Simulation summary

Within r2SCAN, CaAg7Zn5 (Imm2) is found to have a real relative permittivity (n² − k²) at 633 nm of -21 and an imaginary part of the relative permittivity at 633 nm of 12.